Simulation summary

At the r2SCAN+rVV10 level, amorphous Si68Mg32 oxynitride with 48% N (remark: a learned potential made the glass) shows a minimum thermal conductivity at 300 K (Cahill-Pohl model) of 1.4 W/(m K), a Cahill-Pohl minimum thermal conductivity at high temperature of 1.9 W/(m K), a longitudinal sound velocity of 8.24 km s⁻¹ and a shear wave velocity of 4.70 km s⁻¹.

According to r2SCAN+U+rVV10, V$_6$O$_5$F$_{19}$ in #1 has a heat of formation of -2.72 eV per atom.

At the r2SCAN+U level, ZnNi2O4 in Cm shows an energy above the convex hull of 44 meV per atom and a density of 5.91 g cm⁻³.

According to r2SCAN, Ti3CoIr2GaAl2 in Amm2 has a Ga quadrupolar coupling constant C$_Q$ (absolute value) of 22.7 MHz, a frequency of the uppermost Ga NQR line of 11.4 MHz, an electric field gradient V$_{zz}$ at Al of 1.54 ×10²¹ V/m², an electric field gradient asymmetry η at the aluminum nucleus of 0.24, an Al quadrupolar coupling constant C$_Q$ (absolute value) of 5.46 MHz and a frequency of the uppermost Al NQR line of 1.62 MHz.